Simulation summary

Within r2SCAN+rVV10, SnPb3Ge4 (space group P3m1, #156) is found to have a cell volume V of 243.6 Å³, a number of formula units Z of 1 and a volume per atom of 30.45 Å³. Within mBEEF, LiCl (space group P63/mmc, #194) is found to have a unit cell volume (4 atoms) of 77.22 Å³ and a volume per atom of 19.30 Å³. Within hybrid DFT (HSE06), PdPb2 (space group I4/mcm, #140) is found to have a volume of the conventional unit cell (12 atoms) of 281.6 Å³. Ba2TiNbO6 (space group Fm-3m) was studied in DFT (r2SCAN), where its conventional cell volume (Z = 4) equals 530.9 Å³. Al2BiAsTe4 (space group P2/m, #10) was studied in BEEF-vdW, where its cell volume V equals 227.8 Å³ and its number of formula units Z equals 1. Ga2Al2AsP3 (space group Fmm2, #42) was studied in GFN1-xTB (tight binding), where its cell volume equals 704.5 Å³ and its number of formula units Z equals 4. Within PW91, Pd2Ni2SiGe3 (space group Pm, #6) is found to have a conventional cell volume (8 atoms) of 119.7 Å³ and a volume per atom of 14.96 Å³. Within HSE06+D3(BJ), Th3Se3H3IBr2 (space group Cm) is found to have a conventional cell volume of 564.7 Å³ and a number of atoms in the cell of 24. Within DFT (r2SCAN), TaWVC3 (space group R3, #146) is found to have a unit cell volume (hexagonal axes) of 187.5 Å³ and a number of atoms in the cell of 18. Within DFT (r2SCAN), La2CuO4 (space group Cmce) is found to have a unit cell volume (28 atoms) of 381.4 Å³. GdMnTiSn2 (space group I-4m2, #119) was studied in MACE-MPA-0 (machine-learned potential) (remark: not the ground state), where its unit cell volume (Z = 2) equals 221.7 Å³ and its volume per atom equals 22.17 Å³. Within r2SCAN+rVV10, Rb3Ac3NpS8 (space group R-3m, #166) is found to have a volume of the conventional unit cell (hexagonal axes) of 1509 Å³, a number of formula units Z of 3 and a volume per atom of 33.53 Å³.